DFT results

* MgTeO3 (Pnma): r2SCAN main component V_zz of the EFG tensor at Mg 1.37 ×10²¹ V/m², Mg quadrupolar asymmetry parameter η_Q 0.16, unsigned quadrupole coupling constant (QCC) of Mg 6.57 MHz, highest NQR transition frequency for Mg 1.96 MHz, main component V_zz of the EFG tensor at Te -43.0 ×10²¹ V/m², Te quadrupolar asymmetry parameter η_Q 0.24